Simulation summary

Within DFT-PBEsol, a neutral Y interstitial in Y4FeGa12 [Im-3m] (34-atom cell) (remark: doubtful) is found to have a total magnetization of the cell of 0.000 Bohr magnetons.
Ge substituting for Ga in GaVO4 [Cmcm] (1 in 6) was studied in DFT (r2SCAN), where its total magnetization of the cell equals 1 Bohr magnetons and its maximum spin magnetic moment on a single atom equals 0.254 Bohr magnetons.
A neutral vanadium interstitial in PbVAsO6 [P312, #149] (cell size N_atoms = 27) was studied in r²SCAN+rVV10, where its total magnetization of the cell equals 5 Bohr magnetons and its maximum spin magnetic moment on a single atom equals 1.632 Bohr magnetons.
Ag at the Cd position (Ag_{Cd}) in monoclinic H2CdO2 (1 in every 6 substituted) was studied in DFT (LDA), where its total magnetization of the cell equals 1 Bohr magnetons and its maximum spin magnetic moment on a single atom equals 0.403 Bohr magnetons.
A neutral K interstitial in K2NaMnCl6 [I4/m] (30-atom cell) was studied in DFT (r2SCAN), where its total magnetization of the cell equals 13 Bohr magnetons and its maximum spin magnetic moment on a single atom equals 4.305 Bohr magnetons.
Within rSCAN, neutral interstitial H (H_{i}) in cubic lithium sulfide (cell size N_atoms = 48) is found to have a total magnetization of the cell of 1 Bohr magnetons and a maximum spin magnetic moment on a single atom of 0.306 Bohr magnetons.
Within rVV10, neutral interstitial F (F_{i}) in La2H2Cl3I [P3m1, #156] (cell size N_atoms = 32) (remark: doubtful: the moment doesn't fit the electron count, so bands are partly filled on this k-mesh) is found to have a total magnetization of the cell of 0.778 Bohr magnetons and a maximum spin magnetic moment on a single atom of 0.201 Bohr magnetons.
Within TASK, Cr substituting for Ag in AgNCO [R-3] (1 in 6) is found to have a total magnetization of the cell of 5.001 Bohr magnetons and a maximum spin magnetic moment on a single atom of 4.271 Bohr magnetons.
S at the O position (S_{O}) (site 12 of 13) in Ta3V3O13 [Cm, #8] (1 in every 26 substituted) was studied in sX-LDA, where its total magnetization of the cell equals 8 Bohr magnetons and its maximum spin magnetic moment on a single atom equals 1.932 Bohr magnetons.
Cl at the O position (Cl_{O}) (4-fold site) in BaCaRu2O8 [P-1, #2] (1 in every 24 substituted) was studied in r²SCAN+D3(BJ), where its total magnetization of the cell equals 11 Bohr magnetons and its maximum spin magnetic moment on a single atom equals 0.912 Bohr magnetons.
Within r²SCAN+rVV10, Lu substituting for Ta in wolframite InTaO4 [P2/c] (1 in 4) is found to have a total magnetization of the cell of 2 Bohr magnetons and a maximum spin magnetic moment on a single atom of 0.662 Bohr magnetons.
Eu at the Ca position (Eu_{Ca}) in CaCuF5 [P-1, #2] (1 in every 4 substituted) was studied in HSE03 (remark: not the ground state), where its total magnetization of the cell equals 13 Bohr magnetons and its maximum spin magnetic moment on a single atom equals 5.922 Bohr magnetons.